First-principles data

CsAg3TiSe4 in P-43m / r2SCAN+rVV10 / heat of formation: -0.73 eV atom⁻¹
MnAlF5 in C2/c / r2SCAN+U / heat of formation: -3.47 eV atom⁻¹
TaVB4 in P6/mmm / HSE (remark: doubtful: it includes the strain energy of another functional's geometry) / heat of formation: -0.76 eV atom⁻¹
Mg2SiGeO6 in Cm / GGA-PBEsol / heat of formation: -2.34 eV atom⁻¹
BiSn7O16 in Immm / r2SCANh / heat of formation: -1.72 eV atom⁻¹
CeNi3In6 in Pmmn / r²SCAN / heat of formation: -0.35 eV atom⁻¹
CaPdSb2 in Cmcm / r2SCAN+rVV10 / heat of formation: -0.69 eV atom⁻¹
YGaN2 in P-4m2 / r²SCAN / heat of formation: -1.00 eV atom⁻¹
C26H26Br2N2S3 in P-1 / LDA (remark: doubtful: it includes the strain energy of another functional's geometry) / heat of formation: -0.06 eV atom⁻¹
hexagonal lanthanum sesquioxide / HSE06+D3 / heat of formation: -3.61 eV atom⁻¹; vs measured: formation enthalpy -1790 kJ/mol, or -3.71 eV/atom (298 K)
CsGaTe2 in C2/c / r2SCAN+rVV10 / heat of formation: -0.89 eV atom⁻¹
PuVF6 in P-1 / r2SCAN+U / heat of formation: -3.63 eV atom⁻¹
AgRa2ReO6 in Fm-3m / revTPSS / heat of formation: -1.89 eV atom⁻¹
Ti6PdZn in Pmna / r2SCAN+rVV10 / heat of formation: -0.24 eV atom⁻¹
Na4HfO4 in P-1 / r²SCAN / heat of formation: -2.31 eV atom⁻¹
FeNiRh4S8 in F-43m / HSE (remark: doubtful: it includes the strain energy of another functional's geometry) / heat of formation: -0.50 eV atom⁻¹